Tl₃Er₃ZrSe₈ (thallium erbium zirconium selenide) [R3̄m] by r2SCAN+rVV10 => atomic volume 29 Å³ per atom
CePrN2 [R-3m] by r2SCAN meta-GGA => N(EF) 0.52 per eV per atom